Mg19Al2V6O28 (R3); r2SCAN+U; net moment: 0.00 μB per formula unit
BaB3O5(OH) (P2_1); r2SCAN; magnetic moment per formula unit: 0.00 μB
FeCoNi10 (C2/m); PBEsol (remark: doubtful: two programs disagree under PBEsol; another spin order may be lower); total spin moment: 10.50 μB/formula unit
Ba5O4S (C2/m); rev-vdW-DF2; magnetic moment: 0.00 μB per formula unit
rock-salt NbC (Fm-3m); r2SCAN+D4; net magnetic moment: 0.00 μB per formula unit
CuSn3As5 (P6_3/mmc); r2SCAN+rVV10; total spin moment: 0.00 μB per formula unit
PdCo4 (I4/m); BEEF-vdW; total spin moment: 7.02 μB/formula unit
Sr3Pb2Ti6SnO18 (Amm2); SCAN; magnetic moment per formula unit: 0.00 μB
chromium sulfide chloride (Pbcm); r2SCAN+rVV10; magnetic moment per formula unit: 0.00 μB
PbIn2O5 (Cmcm); HSE06; net magnetic moment: 0.00 μB/formula unit
lithium indium oxide (Pna2_1); r2SCAN+rVV10; magnetic moment per formula unit: 0.00 μB
AgPtAuO2 (P2/m); r2SCAN (remark: the magnetic order is undecided); total magnetic moment: 0.18 μB/formula unit
NiCoAl2S4 (I-4); r2SCAN; total spin moment: 3.00 μB/formula unit
CuNiO2 (C2/m); r2SCAN+SOC (remark: doubtful; other calculations of this phase find no net moment); magnetic moment per formula unit: 1.00 μB
MnPd2Pt (P4/mmm); PBEsol (remark: other calculations of this phase find no net moment); magnetic moment per formula unit: 4.20 μB
cesium tetrafluoroaurate (Immm); PBE0; total magnetic moment: 0.00 μB per formula unit
CoPtAl (P3m1); PW91 (remark: another spin order may be lower); total spin moment: 0.76 μB/formula unit
RbK2AgO2 (Pnnm); HSE06; net magnetic moment: 0.00 μB/formula unit
MgMn3Sb2 (P4/nmm); r2SCAN; magnetic moment: 2.89 μB per formula unit
HfCrC (P3m1); PBEsol (remark: another spin order may be lower); total spin moment: 0.64 μB/formula unit
Sc4Sb2O (I4/mmm); PBE; magnetic moment: 0.00 μB/formula unit
rocksalt europium monoxide; HSE06; magnetic moment per formula unit: 7.00 μB
TlInSe2 (I4/mcm); HSE06+D3; total magnetic moment: 0.00 μB/formula unit
Zr2N2Te (I4/mmm); r2SCAN+rVV10; total magnetic moment: 0.00 μB per formula unit